crystal & space group & method & result \\
\hline
hexagonal magnesium monosulfide & P6$_{3}$mc & DFT (PBE) & cell volume 277.0 Å³; number of atoms in the cell 12 \\
CaY2Te2Se2 & P2/m & vdW-DF-cx & cell volume (Z = 1) 214.9 Å³ \\
monoclinic Na$_{2}$MnHfS$_{4}$ & P2/m & r2SCAN meta-GGA & cell volume (Z = 1) 159.1 Å³ \\
NiFe2 & I4/mmm & PET-OMat-S (machine-learned potential) & cell volume 68.24 Å³; number of atoms in the cell 6; volume per atom 11.37 Å³ \\
tetragonal common salt & P4$_{2}$/mnm & r2SCAN meta-GGA & cell volume 243.8 Å³; number of atoms in the cell 8; volume per atom 30.47 Å³ \\
monoclinic AlSbSe$_{4}$ & P2/m & r²SCAN+D3(BJ) & cell volume 145.9 Å³; number of formula units Z 1 \\
tetragonal perovskite lead(II) titanate & - & DFT (PBEsol) & cell volume 62.93 Å³; number of atoms in the cell 5; volume per atom 12.59 Å³ \\
rhombohedral Mg$_{2}$Ti$_{5}$C$_{3}$ & R$\bar{3}$m & r2SCAN meta-GGA & cell volume (hexagonal axes, 30 atoms) 432.6 Å³; volume per atom 14.42 Å³ \\
cubic ZrFeRh$_{4}$ & F$\bar{4}$3m & DFT (PBEsol) & cell volume (24 atoms) 365.6 Å³ \\
Mn5Se8 & P-3m1 & r2SCAN meta-GGA & cell volume (13 atoms) 282.0 Å³ \\
CoSb2-type iridium dinitride & - & HSE06 hybrid DFT & cell volume 108.8 Å³; number of atoms in the cell 12; volume per atom 9.065 Å³ \\
trigonal Rb$_{2}$LiVCl$_{6}$ & P$\bar{3}$m1 & r²SCAN+rVV10 & cell volume 245.8 Å³; number of atoms in the cell 10 \\
rhombohedral CrTh$_{2}$TiN$_{6}$ & R3 & r2SCAN meta-GGA & cell volume (hexagonal axes) 360.6 Å³; number of atoms in the cell 30 \\
B2 LuAu & Pm-3m & MACE-MPA-0 (machine-learned potential) & cell volume 44.05 Å³; number of formula units Z 1 \\
MgZn5Se6 & Cm & WC & cell volume (24 atoms) 565.9 Å³; volume per atom 23.58 Å³ \\
rhombohedral MgPt$_{4}$ZnAl$_{2}$ & R$\bar{3}$m & r2SCAN meta-GGA & cell volume (hexagonal axes, 24 atoms) 348.7 Å³ \\